DFT results

According to r2SCAN, a (101)-oriented surface of LaZnPO (space group P4/nmm) has a γ_surf of 0.9 J m-2.
At the r2SCAN+U level, MnO(OH) (space group Pnma) shows a ⟨q_Bader⟩(Mn) of 1.84 e, a ⟨q_Bader⟩(O) of -1.24 e and a ⟨q_Bader⟩(H) of 0.64 e.
At the r2SCAN+U and HSE06 level, gamma-CoV2O6 shows an electronic part of the relative permittivity (ε_el) of 5.12, a phonon contribution to the static permittivity of 10.0, a RI of 2.26, a birefringence Δn of 0.184, a below-gap reflectance of 0.150 and an electronic contribution to the polarizability of 13.7 Å³ per formula unit.
At the r2SCAN+U, at the ground state's structure level, CaLaAlO4 (space group Pnma) shows a Ce(III) 5d level depth below E_C (est.) of 0.04 eV.
At the r2SCAN level, PdNiSn4 (space group P4/mmm) (under 2 GPa pressure) shows a min. optical phonon freq. at Γ (imag. as negative) of 77.45 cm-1.
At the r2SCAN level, Y2PtSi2 (space group C2/m) shows a rigidity modulus of 64.3 GPa, an elastic modulus (E) of 162 GPa, a Poisson's ratio ν of 0.26, a ρ of 7.13 g/cc, a K of 110 GPa and a universal anisotropy factor A_U of 0.16.
According to r2SCAN+U, PaPuO4 (space group R-3m) has a magnitude of the Pu spin magnetic moment with spin-orbit coupling of 4.27 μB.
At the r2SCAN-L level, Hf6PtPd (space group Pm-3) shows a density of electronic states g(E) within roughly 0.4 eV on either side of the Fermi level of 1.070 states/eV per atom.